Computed values

Formula	Symmetry	Method	ρ × λ parallel to the c axis [10⁻¹⁶ Ω m²]
CaAl4	I4/mmm	r²SCAN	37.64